DFT results

When Pt(001) on ZrSiO4(101) (zircon structure) is calculated with r2SCAN+rVV10 with HSE06 band edges, the Schottky barrier Φ<sub>n</sub> is 3.55 eV. When Fm-3m Au (111) on top of Pnma Ca<sub>2</sub>Ge (011), fit 2 is calculated with r2SCAN+rVV10 with HSE06 band edges (remark: this method failed a lab check: a barrier's change between two metals on one substrate), the Schottky barrier Φ<sub>n</sub> is 0.835 eV and the Schottky barrier Φ<sub>p</sub> is -0.140 eV. We ran r2SCAN+rVV10 with HSE06 band edges on P2<sub>1</sub>2<sub>1</sub>2 Pd<sub>7</sub>Se<sub>4</sub> (010) on top of Fm-3m GeTe (110) (remark: this method failed a lab check: a barrier's change between two metals on one substrate) and found that its Schottky barrier Φ<sub>n</sub> is 0.53 eV and its Schottky barrier Φ<sub>p</sub> is -0.25 eV. We ran r2SCAN with HSE06 band edges on the Ti<sub>2</sub>AlN/GaAs (001) interface (remark: this method failed a lab check: a barrier's change between two contacts on one III–V crystal; this method failed a lab check: a barrier's change between two nitrides or other such compounds on Si or Ge) and found that its Schottky barrier Φ<sub>n</sub> is 0.48 eV and its Schottky barrier Φ<sub>p</sub> is 0.75 eV. We ran r2SCAN+rVV10 with HSE06 band edges on Pmmn CuTe (001) on top of Imma Zn<sub>2</sub>SnO<sub>4</sub> (001) [spinel (100)] (remark: this method failed a lab check: a barrier's change between two metals on one substrate) and found that its Schottky barrier Φ<sub>n</sub> is 1.11 eV and its Schottky barrier Φ<sub>p</sub> is 1.71 eV. We ran r2SCAN+rVV10 with HSE06 band edges on Fm-3m HfC(100) on Fm-3m NaBr(100) (remark: this method failed a lab check: a barrier's change between two metals on one substrate) and found that its Schottky barrier Φ<sub>n</sub> is 2.18 eV and its Schottky barrier Φ<sub>p</sub> is 3.15 eV. We ran r2SCAN with HSE06 band edges on the Ir/InGaP<sub>2</sub> (001) interface (remark: this method failed a lab check: a barrier's change between two contacts on one III–V crystal; this method failed a lab check: a barrier's change between two nitrides or other such compounds on Si or Ge) and found that its Schottky barrier Φ<sub>n</sub> is 0.78 eV and its Schottky barrier Φ<sub>p</sub> is 0.95 eV. We ran r2SCAN+rVV10 with HSE06 band edges on P6<sub>3</sub>/mmc Zr (0001) on top of P4<sub>2</sub>/ncm AuBr (001) (remark: this method failed a lab check: a barrier's change between two metals on one substrate) and found that its Schottky barrier Φ<sub>n</sub> is 2.09 eV and its Schottky barrier Φ<sub>p</sub> is 0.41 eV. When Im-3m Mo (100) on top of R-3m BaNiF<sub>6</sub> (10-10) is calculated with r2SCAN+rVV10 with HSE06 band edges (remark: this method failed a lab check: a barrier's change between two metals on one substrate), the Schottky barrier Φ<sub>n</sub> is 0.374 eV and the Schottky barrier Φ<sub>p</sub> is 3.61 eV. We ran r2SCAN with HSE06 band edges on the Ru/AlGaAs<sub>2</sub> (001) interface (remark: this method failed a lab check: a barrier's change between two contacts on one III–V crystal; this method failed a lab check: a barrier's change between two nitrides or other such compounds on Si or Ge) and found that its Schottky barrier Φ<sub>n</sub> is 0.98 eV and its Schottky barrier Φ<sub>p</sub> is 0.75 eV. We ran r2SCAN+rVV10 with HSE06 band edges on R-3m PdCoO<sub>2</sub> (0001) on top of R-3c Al<sub>2</sub>O<sub>3</sub> (0001) (remark: this method failed a lab check: a barrier's change between two metals on one substrate) and found that its Schottky barrier Φ<sub>n</sub> is 3.72 eV and its Schottky barrier Φ<sub>p</sub> is 4.48 eV.